Computed values

compound & symmetry & case & theory & density of states within about 0.4 eV of the Fermi energy [states/eV per atom] \\
\hline
NbRh2Al3 & P4/mmm & - & LDA & 0.375 \\
Mo2Re2S7Se & P3m1 & - & rVV10 & 0.561 \\
Cu7Si & Fm-3m & V(Cu)[0] center (next to 10 Cu and 2 Si), 32-atom supercell & MS1 & 0.286 \\
VCr3 & P4/mmm & v(Cr)[0] center (next to 8 Cr), 32-atom supercell & SG4 & 0.816 \\